First-principles data

ScHf3Sn2C2 [P3m1] by r2SCAN => colour CIELAB (L*) 76, colour CIELAB (a*) -2, colour CIELAB (b*) -1, colour CIELAB (C*) 2
Nb5Ga2Sn [Fmmm] by r2SCAN => colour CIELAB (L*) 78, colour CIELAB (a*) 0.00, colour CIELAB (b*) 1, colour CIELAB (C*) 1
Mg4Zn [I4/m] by r2SCAN => colour CIELAB (L*) 96, colour CIELAB (a*) 0.00, colour CIELAB (b*) 0.00, colour CIELAB (C*) 0.00
CaRh6In5 [Cmmm] by r2SCAN => colour CIELAB (L*) 77, colour CIELAB (a*) 0.00, colour CIELAB (b*) 4, colour CIELAB (C*) 4